Computed values

At the DFT (r2SCAN) level, SrPdH2 [R-3m] (on the lattice of BaPdH2) shows a min. optical phonon freq. at Γ (imag. as negative) of 69.44 1/cm. At the hybrid DFT (HSE06) level, NiBa3O4 [I4/mmm] shows a min. optical phonon freq. at Γ (imag. as negative) of -43.75 1/cm. At the MACE-MPA-0 (machine-learned potential) level, WTa2SiC4 [P3m1] shows a min. optical phonon freq. at Γ (imag. as negative) of 48.94 1/cm. At the MACE-MPA-0 (machine-learned potential) level, Sc4As3Se [Cmmm] (in the Sc4Sb3Se lattice) shows a min. optical phonon freq. at Γ (imag. as negative) of 80.62 1/cm. According to PET-OMAD-S (machine-learned potential), Pt2W [Immm] (ε = -2.25% along [100], all other strain components zero) has a min. optical phonon freq. at Γ (imag. as negative) of 112.7 1/cm. According to SevenNet-l3i5 (machine-learned potential), Cs2KRbAu2P2 [Pm] (at 2 GPa) has a min. optical phonon freq. at Γ (imag. as negative) of 45.82 1/cm. At the SevenNet-0 (machine-learned potential) level, Nb3TaC4 [Pm-3m] shows a min. optical phonon freq. at Γ (imag. as negative) of 77.31 1/cm. According to MACE-MPA-0 (machine-learned potential), stannite ZnCu2GeS4 has a min. optical phonon freq. at Γ (imag. as negative) of 77.04 1/cm. At the DFT (r2SCAN) level, Y2RuAgC [P4/mmm] shows a min. optical phonon freq. at Γ (imag. as negative) of 54.66 1/cm. According to PET-OMat-S (machine-learned potential), AgPN2 [I-42d] has a min. optical phonon freq. at Γ (imag. as negative) of 93.10 1/cm. At the DFT-PBEsol level, In4S4TeSe [Imm2] shows a min. optical phonon freq. at Γ (imag. as negative) of 32.73 1/cm, a one-third of the trace of the high-frequency dielectric tensor of 5.633 and a polarization-averaged long-wavelength refractive index of 2.373. According to DFT (r2SCAN), BaMg2O3 [Immm] (at 8 GPa) has a min. optical phonon freq. at Γ (imag. as negative) of 130.3 1/cm, a one-third of the trace of the high-frequency dielectric tensor of 3.558 and a polarization-averaged long-wavelength refractive index of 1.886. According to DFT (r2SCAN), TaLaCa2O6 [R-3] ((0001)-plane biaxial strain: +1.6%, cell clamped out of plane) has a min. optical phonon freq. at Γ (imag. as negative) of 118.3 1/cm, a one-third of the trace of the high-frequency dielectric tensor of 4.043, a polarization-averaged long-wavelength refractive index of 2.011 and an extraordinary minus ordinary refractive index of -0.011. At the DFT-PBEsol level, PtNiMnSc [F-43m] shows a min. optical phonon freq. at Γ (imag. as negative) of 99.39 1/cm. According to DFT-PBEsol, TaNb5As2P4 [Imm2] has a min. optical phonon freq. at Γ (imag. as negative) of 63.27 1/cm. According to DFT-PBEsol, Al4FeMn3 [P4/mmm] (+3% isotropic strain within the (110) plane) has a min. optical phonon freq. at Γ (imag. as negative) of 110.8 1/cm. According to MACE-MPA-0 (machine-learned potential), SrCaO2 [I41/amd] has a min. optical phonon freq. at Γ (imag. as negative) of 138.1 1/cm. According to MACE-MPA-0+D3(BJ) (machine-learned potential), chalcopyrite SnCdAs2 [I-42d] (+0.8% isotropic strain within the (110) plane) has a min. optical phonon freq. at Γ (imag. as negative) of 25.78 1/cm. At the HSEsol+SOC level, CoPSe [P213] shows a min. optical phonon freq. at Γ (imag. as negative) of 171.6 1/cm. At the GFN1-xTB (tight binding) level, Al4InBAs6 [P3m1] shows a min. optical phonon freq. at Γ (imag. as negative) of -34.21 1/cm. According to SevenNet-l3i5 (machine-learned potential), Zn2SnGeAs4 [I-4] has a min. optical phonon freq. at Γ (imag. as negative) of 60.52 1/cm. At the hybrid DFT (HSE06) level, ZnPd3Li2 [P4/mmm] shows a min. optical phonon freq. at Γ (imag. as negative) of 78.56 1/cm. According to DFT-PBEsol, SrPtCu [P-6m2] has a min. optical phonon freq. at Γ (imag. as negative) of 104.8 1/cm, an e-ph resistivity at room temperature (I ∥ ab) of 5.616 μΩ·cm, a ρc (phonon-limited, 300 K) of 17.50 μΩ·cm, a total EPC strength λ of 0.135 and a mean free path of electrons at room temperature of 22.41 nm. At the hybrid DFT (HSE06) level, CoTi3 [Immm] (under +3% shear between [100] and [001]) shows a min. optical phonon freq. at Γ (imag. as negative) of 156.7 1/cm.